formula; symmetry; functional; result
La1 Na2 Pt2; P-3m1, #164; r²SCAN+rVV10; "unit cell volume (5 atoms) 122.6 Å³; volume per atom 24.51 Å³"
Cs2 H5 Na3; C2/m, #12; r²SCAN+SOC; "unit cell volume 411.7 Å³; number of formula units Z 2; volume per atom 20.58 Å³"
Na3TlI4; Cmmm; PET-MAD-S 1.6+D3(BJ) (machine-learned potential); "unit cell volume 556.8 Å³; number of formula units Z 2"
Co1 Eu1 Ge3; I4mm, #107; N12; "unit cell volume 173.8 Å³; number of atoms in the cell 10"
Ag1 Ba1 Sn1 Sr1; F-43m, #216; r2SCAN meta-GGA; unit cell volume (Z = 4) 543.8 Å³
Cu3AsSe4; I-42m; PET-MAD-S 1.6 (machine-learned potential); "unit cell volume 342.3 Å³; number of formula units Z 2"
Co5 Ge2 Mn1; P4/mmm, #123; r2SCAN meta-GGA; "unit cell volume 91.84 Å³; number of formula units Z 1"
Ta2GaC; R-3m; r2SCAN meta-GGA; unit cell volume (hexagonal axes, 12 atoms) 172.3 Å³